DFT results

Q: What does r²SCAN give for a (01-12)-oriented surface of cobalt iron oxide (Co2Fe4O9) in P-3c1?
A: The surface energy is 1.31 J/m².

Q: What does r²SCAN give for BBe4PS4(11-20) surface in R3m?
A: The surface energy is 0.77 J/m².

Task: estimate the HSE06 result for the (11-20) surface of CaNbB4 in P6/mmm (9.3 Å film) (remark: doubtful: it includes the strain energy of another functional's geometry).
Answer: surface energy 2.63 J/m²

Q: What does r²SCAN give for intermetallic Pd3PtAl4(101) surface in I4/mmm?
A: The surface energy is 1.45 J/m².

Q: What does r²SCAN give for intermetallic Mn2Pd6Cu(301) surface in P4_2/mnm?
A: The surface energy is 1.53 J/m².

Q: What does RPBE give for a (111)-oriented surface of nickel iridium silicide (Ni3IrSi8) in Pm-3m (spin polarisation off)?
A: The surface energy is 0.90 J/m².

Q: What does r²SCAN give for a (20-1)-oriented surface of magnesium tin tantalum oxide (Mg2SnTa2O9) in C2/c?
A: The surface energy is 1.24 J/m².

Task: estimate the r²SCAN result for intermetallic MgZr5Ru6(0001) surface in P-3m1.
Answer: surface energy 2.38 J/m²

Task: estimate the r2SCAN+rVV10 result for CdFrNdPo2Te(010) surface in Cmcm.
Answer: surface energy 0.36 J/m²

Task: estimate the r²SCAN result for intermetallic ScFeOs2Al2(10-11) surface in P-3m1.
Answer: surface energy 2.13 J/m²

Task: estimate the r²SCAN result for In6O18TeW2(01-11) surface in P321.
Answer: surface energy 1.17 J/m²

Q: What does r²SCAN give for K2O19Si8Zn2(20-1) surface in C2 (O termination above Zn and O)?
A: The surface energy is 1.29 J/m².

Task: estimate the r²SCAN result for Co2La2O3Se2(105) surface in I4/mmm.
Answer: surface energy 0.72 J/m²

Q: What does HSE06 give for intermetallic PdCu4(010) surface in C2/m (7.3-Å-thick slab) (remark: doubtful: it includes the strain energy of another functional's geometry)?
A: The surface energy is 1.38 J/m².

Task: estimate the r²SCAN result for a (102)-oriented surface of lithium cadmium indium telluride (LiCd2InTe4) in I-4.
Answer: surface energy 0.31 J/m²

Q: What does r2SCAN+rVV10 give for the (211) surface of sulvanite-type Cu3VTe4 in P-43m (remark: may be polar)?
A: The surface energy is 0.72 J/m².

Task: estimate the r²SCAN result for CNbSnV(11-20) surface in P-6m2 (7.9-Å-thick slab).
Answer: surface energy 2.01 J/m²

Q: What does AM05 give for a (100)-oriented surface of lanthanum silver oxide (La2Ag2O5) in C2/m (12.3-Å-thick slab)?
A: The surface energy is 0.58 J/m².

Task: estimate the GGA-PBEsol result for PbS2SeSn2(100) surface in Cmc2_1 (11.3-Å-thick slab) (remark: doubtful: the k-mesh, or the interpolation on it, may be too coarse).
Answer: surface energy 0.15 J/m²

Q: What does r²SCAN give for a (001)-oriented surface of barium germanide (BaGe2) in Pnma?
A: The surface energy is 0.45 J/m².

Q: What does PET-OMat-S (machine-learned potential) give for AsSSc(100) surface in P4/nmm (7.3-Å-thick slab)?
A: The surface energy is 0.62 J/m².

Task: estimate the WC result for intermetallic Y2PdGa(110) surface in P4/mmm (4.9-Å-thick slab) (remark: doubtful: it includes the strain energy of another functional's geometry).
Answer: surface energy 1.19 J/m²

Q: What does r²SCAN give for tetragonal RhTi(001) surface (a half-occupied layer of Rh termination above Ti)?
A: The surface energy is 2.40 J/m².

Task: estimate the GGA-PBEsol result for a (100)-oriented surface of barium palladium gallium antimonide (BaPd2GaSb) in P4/nmm (6.9-Å-thick slab).
Answer: surface energy 0.88 J/m²

Task: estimate the r²SCAN result for intermetallic Sc8CoCu2(010) surface in C2/m.
Answer: surface energy 1.34 J/m²

Task: estimate the r²SCAN result for the (210) surface of Sr7Ga16CrTe16Se16 in P2.
Answer: surface energy 0.34 J/m²

Q: What does MACE-MPA-0 (machine-learned potential) give for wolframite-type GaNbO4(001) surface (4.9-Å-thick slab)?
A: The surface energy is 0.86 J/m².

Q: What does r²SCAN give for a (11-20)-oriented surface of lithium tin sulfide (LiSnS2) in R-3m (9.4-Å-thick slab)?
A: The surface energy is 0.15 J/m².

Task: estimate the r²SCAN result for intermetallic U2PdGa3(11-2) surface in Cm.
Answer: surface energy 1.18 J/m²

Q: What does r²SCAN give for intermetallic FeCo3Ga2(0001) surface in P-3m1 (a half-occupied layer of Ga termination above Co and Ga)?
A: The surface energy is 2.05 J/m².

Task: estimate the r2SCAN+rVV10 result for BrCs2O2(20-1) surface in C2/m (remark: perhaps lowered by a distortion).
Answer: surface energy 0.24 J/m²

Task: estimate the r²SCAN result for the (001) surface of ErOF in Pnma.
Answer: surface energy 1.14 J/m²